## Sc2SiTe [R-3m]
PET-OMat-S (machine-learned potential) results
Voigt–Reuss–Hill shear modulus: 38.10 GPa
Young's modulus (Voigt–Reuss–Hill average): 95.89 GPa
elastic stiffness c11: 112.0 GPa
elastic stiffness c12: 35.34 GPa
elastic stiffness c13: 48.76 GPa
elastic stiffness c33: 105.5 GPa